Crystal & Space group & Case & Method & Result \\
\hline
MgMn2(PO4)2 & P-1 & - & r2SCAN+U & volume 12.1 Å³/atom \\
Zr$_2$Bi & I4/mmm, no. 139 & fixed Ti$_2$Bi cell & WC & density of states within about 0.2 eV of the Fermi level 0.829 states/eV per atom \\